Simulation summary

Within DFT-r2SCAN, ordered Cd0.25Zn0.75O (P3m1) (temperature: 300 K) is found to have a median v_g of heat-carrying phonons along the κ_max direction of 1.8 km/s and a κ-weighted median phonon lifetime for transport along the most conductive direction of 14 ps.
Within r²SCAN+U, MnAs2O4 (P4_2/mbc) (temperature: 300 K) is found to have a median group velocity v_g of the heat carriers in the most thermally resistive direction of 1.8 km/s and a median relaxation time of heat-carrying phonons along the lowest-κ direction of 11 ps.
Within DFT-r2SCAN, Sr2CoScPO3 (P4/nmm) (temperature: 300 K) is found to have a median v_g of heat-carrying phonons along the κ_max direction of 2.4 km/s and a κ-weighted median phonon lifetime for transport along the most conductive direction of 1.3 ps.
BTe (R-3m) (temperature: 300 K) was studied in r²SCAN+rVV10, where its median v_g of heat-carrying phonons along the κ_max direction equals 2.1 km/s and its κ-weighted median phonon lifetime for transport along the most conductive direction equals 50 ps.